Within r2SCAN+rVV10, from the elastic constants, Mo2AsTe4 (space group P-3m1) is found to have a longitudinal elastic wave velocity of the polycrystalline aggregate of 3.23 km/s, a v_t (polycrystal) of 1.98 km/s and an elastic Debye temperature of 207 K. Within r2SCAN+rVV10, from the elastic constants, Ga4SbAs3 (space group P-43m) is found to have a longitudinal elastic wave velocity of the polycrystalline aggregate of 4.83 km/s, a v_t (polycrystal) of 2.83 km/s and an elastic Debye temperature of 322 K.